DFT results

## tetragonal Ti2Ag (space group No. 139)
r²SCAN results
% change in a per 1% change in cell volume: 0.35
% change in c per 1% change in cell volume: 0.30

## tetragonal TaNbPd (space group No. 107)
r²SCAN results
5d-projected electron count per Ta site in the occupied bands: 4.0
E_F-referenced center of mass of the occupied Ta 5d partial DOS: -2.11 eV
4d-projected electron count per Nb site in the occupied bands: 4.2
E_F-referenced center of mass of the occupied Nb 4d partial DOS: -1.99 eV
4d-projected electron count per Pd site in the occupied bands: 9.2
E_F-referenced center of mass of the occupied Pd 4d partial DOS: -3.64 eV

## LiSr3Tl (space group Pmmn)
r2SCAN+rVV10 results
remark: the magnetic order is undecided
max. atomic moment: 0.03 μ_B
saturation magnetisation μ_0M_s: 0.03 T
magnitude of the spin polarisation P at the Fermi energy: 14 %

## amorphous SiO2–P2O5–ZrO2 (74.4 mol% SiO2, 11.1 mol% P2O5, 14.4 mol% ZrO2)
r2SCAN+rVV10 results
remark: a learned potential made the glass
specific mass: 2.65 g/cm³

## orthorhombic Al2SnO4F2 (space group No. 62)
HSE06 results
computed E_g: 4.95 eV

## Sr2Al2Si (space group C2/m)
r²SCAN results
color coordinate L*: 73
a*: -2
CIELAB b*: 4
C*: 5

## rhombohedral Sn3W(PO4)6 (space group No. 146)
r²SCAN results
Pugh ratio (K/G): 1.43
longitudinal sound velocity v_L: 5.34 km/s
S-wave velocity V_S: 3.21 km/s
average sound velocity: 3.56 km/s
Debye characteristic temperature: 441 K
κ_min: 1.1 W m-1 K-1

## monoclinic Sc5S2 (space group No. 15)
r²SCAN results
color coordinate L*: 73
a*: -1
CIELAB b*: 6
C*: 6

## tetragonal CdGa6GeAs8 (space group No. 111)
G0W0@HSE06 with spin-orbit coupling results
E_inv (G0W0, negative for inverted bands): 0.88 eV
G0W0 class margin: 0.88 eV
lasting inversion energy from one-shot GW: 0.88 eV

## orthorhombic Mg2ZnGa2 (space group No. 38)
r²SCAN results
real permittivity ε′ at 633 nm: -22
imaginary part of the dielectric constant at a wavelength of 633 nm: 32

## tetragonal Pb3SnTe4 (space group No. 123), hole carriers
r2SCAN with spin–orbit coupling results
remark: The undoped crystal's own electrons and holes change the coefficient by 10 μV/K or more up to 10¹⁹ per cm³ at 300 K, up to 10¹⁹ at 600 K and up to 10²⁰ at 900 K, and the second set's often at heavier doping and lower temperature too. Those values, of which some even have their sign reversed, hang on the gap, and on giving electrons and holes the same relaxation time. r2SCAN usually makes a gap too narrow. HSE06 gives these bands a gap of 0.06 eV
Seebeck coefficient α for a doping density of 1e+18/cm³ at 600 K: -3 uV/K
Seebeck coefficient α for a doping density of 1e+19/cm³ at 600 K: 73 uV/K
Seebeck coefficient α for a doping density of 1e+20/cm³ at 600 K: 173 uV/K
Seebeck coefficient α for a doping density of 1e+21/cm³ at 600 K: 72 uV/K

## Fe2P-type palladium silicide
revTPSS results
formation enthalpy: -0.77 eV per atom
experimental value: formation enthalpy = -0.828 eV/atom (298 K)

## monoclinic CoNiSb6 (space group No. 12)
r²SCAN results
Fermi-level density of states g(E_F) in the presence of SOC: 0.40 per eV per atom

## monoclinic Ag2MnCr2Se6 (space group No. 12)
r²SCAN results
formation enthalpy: -0.59 eV per atom

## GaSnMoO6 (space group P42nm)
r2SCAN+U results
avg. spin mag. moment per Mo (own + induced): 1 μ_B

## GaAlPN (space group Pmm2)
LDA results
isotropic aggregate V_S: 4.067 km/s
θ_D^el: 548.4 K

## monoclinic K3La2NpS6 (space group No. 12)
r2SCAN+rVV10 results
E_hull: 1 meV per atom
cohesive energy per atom: 5.00 eV per atom
volumetric mass density: 4.05 g/cm³

## monoclinic Na2ZnNiF6 (space group No. 14)
HSE06 results
computed E_g: 6.22 eV

## CsKIn2F6 (space group Cm)
r2SCAN+rVV10 results
volume: 19.3 Å³/atom

## orthorhombic NaCuPuS3 (space group No. 63)
r²SCAN results
3d-projected electron count per Cu site in the occupied bands: 9.6
centre of gravity of the occupied Cu 3d states with respect to the top of the valence band: -2.32 eV
6d-projected electron count per Pu site in the occupied bands: 2.5
5f-projected electron count per Pu site in the occupied bands: 5.1
centre of gravity of the occupied Pu 5f states with respect to the top of the valence band: -1.49 eV
3p-projected electron count per S site in the occupied bands: 4.6

## anhydrous sodium sulfate-III, electron transport
HSE06 with spin–orbit coupling results
Seebeck coefficient α for a doping density of 1e+18/cm³ at 300 K: -410 uV/K
Seebeck coefficient α for a doping density of 1e+19/cm³ at 300 K: -218 uV/K
Seebeck coefficient α for a doping density of 1e+20/cm³ at 300 K: -71 uV/K

## monoclinic PdGeTeS2 (space group No. 12)
r2SCAN+rVV10 results
4d-projected electron count per Pd site in the occupied bands: 9.1
centre of gravity of the occupied Pd 4d states with respect to the top of the valence band: -2.40 eV
4s-projected electron count per Ge site in the occupied bands: 1.3
centre of gravity of the occupied Ge 4s states with respect to the top of the valence band: -9.89 eV
4p-projected electron count per Ge site in the occupied bands: 2.2
5s-projected electron count per Te site in the occupied bands: 1.8

## Er2MgSe4 spinel, Mg-site Li
DD-RSH-CAM results
remark: further charges may be stable; 4f levels left out
transition level ε(0/-) measured from the VBM: 0.24 eV
transition level ε(0/-) measured down from the CBM: 2.39 eV

## Cd2SeS (space group P-4m2)
r2SCAN+rVV10 results
shear elastic modulus: 15.1 GPa
Young's modulus: 41.7 GPa
Poisson ratio: 0.38
volumetric mass density: 5.23 g/cm³
incompressibility K: 58.3 GPa
Ranganathan–Ostoja-Starzewski anisotropy index: 1.4

## monoclinic IrAsP (space group No. 14), hole carriers
HSE06 with spin–orbit coupling results
Seebeck coefficient α for a doping density of 1e+18/cm³ at 600 K: 564 uV/K
Seebeck coefficient α for a doping density of 1e+19/cm³ at 600 K: 368 uV/K
Seebeck coefficient α for a doping density of 1e+20/cm³ at 600 K: 191 uV/K
Seebeck coefficient α for a doping density of 1e+21/cm³ at 600 K: 90 uV/K

## Ge2O3(SO4) (space group Pmn21)
r2SCAN+rVV10 results
E_hull: 106 meV per atom
cohesive energy per atom: 4.66 eV per atom
volumetric mass density: 3.42 g/cm³

## orthorhombic ScAm2TaO7 (space group No. 74)
HSE06 results
computed E_g: 2.49 eV

## trigonal Cd2Zn2S3Te (space group No. 156)
r2SCANh results
computed minimum direct band gap: 0.479 eV

## olivine LiScGeO4
r²SCAN results
first-neighbor distance r(Ge–O): 1.73 Å
first-neighbor distance r(Sc–O): 2.06 Å
first-neighbor distance r(Li–O): 2.08 Å

## cubic Hf6AuGa (space group No. 200)
r²SCAN results
formation enthalpy: -0.27 eV per atom

## Ca3CeV4O12 (space group Pm)
r2SCAN+U results
5d-projected electron count per Ce site in the occupied bands: 1.2
E_F-referenced center of mass of the occupied Ce 5d partial DOS: -5.14 eV
4f-projected electron count per Ce site in the occupied bands: 1.1
E_F-referenced center of mass of the occupied Ce 4f partial DOS: -0.74 eV
3d-projected electron count per V site in the occupied bands: 3.0
E_F-referenced center of mass of the occupied V 3d partial DOS: -4.07 eV

## tetragonal PdNiSn (space group No. 131)
r²SCAN results
volumetric mass density: 9.211 g/cm³
mean nearest-neighbor separation: 2.556 Å
lattice parameter a: 4.283 Å
c lattice constant: 5.579 Å
avg. NN distance at the Pd site (10 neighbors): 2.791 Å